Computed values

PET-MAD-S 1.6 (machine-learned potential) run on Ba8Cu3Au [C2/m] finished: energy of formation = -0.11 eV/atom